Computed values

Calculations on orthorhombic TiNbZnSn (No. 47) with r2SCAN yield a minimum Ti–Nb interatomic distance of 2.84 Å and a minimum Zn–Sn interatomic distance of 2.84 Å.
With r2SCAN+rVV10, we obtain for tetragonal Y8SiBi5 (No. 82) an Y 4d contribution to N(EF) in states per eV per Y atom of 0.70, a Si 3p contribution to N(EF) in states per eV per Si atom of 0.11, a Bi 6s contribution to N(EF) in states per eV per Bi atom of 0.005 and a Bi 6p contribution to N(EF) in states per eV per Bi atom of 0.099.
With HSE06, we obtain for β-Ge3N4 (No. 176) a calculated smallest valence-to-conduction band separation at the same k-point of 3.74 eV, a calculated band gap with SOC of 3.74 eV, a ρ of 5.29 g/cm^3 and an energy above the convex hull of competing phases of -87 meV atom⁻¹. In the lab, Ge3N4 (phase not stated) shows a density of 5.24 g/cm³ (298 K).
With r2SCAN, we obtain for tetragonal ZrRhPtIn (No. 119) an incompressibility of 182 GPa.
With HSE06, we obtain for monoclinic NaV4O8 (No. 8) an E_f of -2.55 eV/atom.
With r2SCAN, we obtain for SrCaO2 (P4/mmm) (at 2 GPa) a lowest zone-center optical phonon frequency (negative if imaginary) of 157.0 cm-1, a mean κ_lat (T = 300 K) of 10.44 W/(m K), a κ_lat ⊥ c at 300 K of 10.93 W/(m K), a c-axis lattice thermal conductivity at 300 K of 9.443 W/(m K) and a mean phonon thermal conductivity κph at 300 K, excluding phonon-isotope scattering of 10.53 W/(m K).
Calculations on LaAg9Zn3 (C2/m) with r2SCAN (remark: metallic, and in good metals electrons carry most of the heat) yield a K/G of 3.58, a speed of longitudinal sound waves of 3.73 km s⁻¹, a shear-wave speed cs of 1.68 km s⁻¹, an average acoustic velocity of 1.90 km s⁻¹, a T_Debye of 215 K and a minimal lattice thermal conductivity (k_min) of 0.57 W/(m K).
With r2SCAN, we obtain for monoclinic Li4Zn(PO4)2 (No. 14) a hole effective mass at 3° from the c axis of 5.5 mₑ, a hole effective mass at 3° from the a* axis of 13 mₑ and a hole eff. mass (b direction) of 14 mₑ.
With HISS+SOC, we obtain for SiSe2 (P-3m1) a calculated band-gap energy of 1.32 eV. Experiment gives SiSe2 (phase not stated) a band gap of 2.4 eV.
With r2SCAN+U+rVV10, we obtain for trigonal CsMo3I3Cl4 (No. 163) a stiffness matrix element C11 of 20.3 GPa, a stiffness matrix element C12 of 7.3 GPa, a stiffness matrix element C13 of 9.5 GPa, a stiffness matrix element C33 of 16.3 GPa, a stiffness matrix element C44 of 7.8 GPa and a stiffness matrix element C15 of 2.7 GPa.
With r2SCAN+rVV10 shifted to the HSE06 gap, we obtain for trigonal Zr(HPO3)2 (No. 147) a lowest photon energy with direct absorption coefficient α_dir ≥ 1 μm⁻¹ of 6.60 eV, a calculated E_onset − Eg of 0.38 eV, a lowest photon energy with direct absorption coefficient α_dir ≥ 10 μm⁻¹ of 6.87 eV, a direct optical absorption coefficient α at λ = 589 nm of 0.00 per μm and an ideal solar cell efficiency η (thickness L = 0.5 μm, direct absorption) of 0.0 %.
With r2SCAN, we obtain for orthorhombic Y4TiSi2O9F6 (No. 63) (T = 600 K) a cubic anharmonic force as a percentage of the harmonic force at classical thermal displacements of 20, a percent of heat-carrying phonon scattering due to four-phonon processes of 12 and a percentage of κ_lat carried by phonon coherences of 32.
Calculations on hexagonal Ti2TaCN2 (No. 194) with r2SCAN yield an incompressibility of 305 GPa.
With r2SCAN, we obtain for orthorhombic BaNi2P4 (No. 71) a minimum Ni–P interatomic distance of 2.18 Å and a minimum Ba–P interatomic distance of 3.31 Å.
Calculations on trigonal Y2Pd6In (No. 164) with HSE06 yield an incompressibility of 114 GPa.
Calculations on tetragonal Y2AsP (No. 123) with r2SCAN yield an Y 4d contribution to N(EF) in states per eV per Y atom of 0.074, an As 4s contribution to N(EF) in states per eV per As atom of 0.00, an As 4p contribution to N(EF) in states per eV per As atom of 0.070 and a P 3p contribution to N(EF) in states per eV per P atom of 0.064.
With r2SCAN shifted to the HSE06 gap, we obtain for trigonal CsRbPtF6 (No. 163) a long-wavelength refractive index of 1.50, an optical dielectric constant of 2.25, an index of refraction n for 589 nm light of 1.51, an optical anisotropy Δn in the long-wavelength limit of 0.016, a birefringence at 589 nm of 0.017 and a constringence of 56.
Calculations on a N substitutional on O in layered LiNbO2 (at the allowed chemical potentials that minimize its formation energy) with r2SCAN with HSE06 band edges (remark: further charges may be stable) yield an energy of defect formation with the Fermi level at the gap centre of -0.06 eV.
Calculations on tetragonal MgGaAlO4 (No. 91) with r2SCAN yield a wavenumber ν̃ of the most intense IR line of 464 cm-1, an intensity of the strongest IR band of 1160 km/mol, a total infrared intensity of 4796 km/mol and a wavenumber of the highest-lying longitudinal polar phonon of 808 cm-1.
With r2SCAN + SOC, we obtain for orthorhombic InTaO4 (No. 60) a valence-band spin splitting Δv of 0.00 meV, a coefficient α of the SOC-induced valence-band spin splitting of 0.00 eV Å, a SOC-induced conduction-band spin splitting of 0.00 meV and a spin-splitting coefficient αCB of 0.00 eV Å.
With r2SCAN, we obtain for CaGe2O5 (Pbam) an E_f of -2.28 eV/atom.
Calculations on trigonal K3Bi2PaO9 (No. 164) with r2SCAN yield a K 3p electron count per atom (filled states) of 6.0, a barycentre of the filled part of the K 3p band referenced to the valence band edge Ev of -11.36 eV, a Bi 6s electron count per atom (filled states) of 1.0, a barycentre of the filled part of the Bi 6s band referenced to the valence band edge Ev of -8.57 eV, a Bi 6p electron count per atom (filled states) of 1.1 and a barycentre of the filled part of the Bi 6p band referenced to the valence band edge Ev of -3.86 eV.
Calculations on monoclinic Mg2Ag5In3 (No. 12) with r2SCAN yield a ρλ along the worst axis of 17.5 ×10⁻¹⁶ Ω m².
With LDA, we obtain for MgHgZn2S4 (R3m) a calculated band-gap energy of 0.84 eV.
With r2SCAN+rVV10, we obtain for triclinic C44H26 (No. 2) a band gap pressure coefficient of -155 meV/GPa, a calculated dE_g/d ln V of 1.96 eV, a calculated rate of change of the minimum vertical gap with the natural logarithm of volume of 2.06 eV and a bulk modulus under hydrostatic loading of 12.6 GPa.
Calculations on Rb2Mg2H4ClF (I4/mmm) with rVV10 yield an E_f of -1.09 eV/atom.
Calculations on CdAlSbSe (R3m) with strained cells' levels (r2SCAN, without spin-orbit coupling) yield a DP constant for holes of 3.1 eV.
With r2SCAN, we obtain for rhombohedral Ta3VC4 (No. 166) an E_f of -0.62 eV/atom.
Calculations on orthorhombic Cs2NiRh2Se4 (No. 69) with r2SCAN+rVV10 yield a me*[100] of 2.2 mₑ, an electron effective mass along b of 4.7 mₑ and an electron effective mass along c of 43 mₑ.
Calculations on tetragonal C20H20AgF6N4Sb (No. 82) with r2SCAN+rVV10 yield a F 2p electron count per atom (filled states) of 5.6 and a barycentre of the filled part of the F 2p band referenced to the valence band edge Ev of -4.93 eV.
With r2SCAN, we obtain for orthorhombic PdPtAuIn (No. 47) a Drude plasma frequency of 3.86 eV, an RMS Fermi velocity of 7.92 ×10⁵ m/s, a ρ·λ of 27.0 ×10⁻¹⁶ Ω m², a minimum plasma frequency of 3.28 eV, a largest principal value of ωp of 4.53 eV and a ρ × λ (best axis) of 20.5 ×10⁻¹⁶ Ω m².
Calculations on tetragonal LaTiPd6 (No. 123) with r2SCAN yield an unscreened intraband plasma energy of 3.37 eV, an energy of the lowest-lying plasmon of 10.06 eV, a solar absorptance of an opaque sample of 45 %, a visible transmittance T_vis at a film thickness of 10 nm of 18 %, a spectral width of the hyperbolic regime of 0.00 eV and a mean imaginary part of the interband dielectric function from 800 to 2500 nm of 18.